Computed values

PET-MAD-S 1.6 (machine-learned potential) predicts that Ga2B3As5 (R3m) has a unit cell volume (hexagonal axes, 30 atoms) of 511.7 Å³ and a volume per atom of 17.06 Å³.

r2SCAN+U gives TiGeO2 (P2/m) a cell volume V (Z = 4) of 231.7 Å³.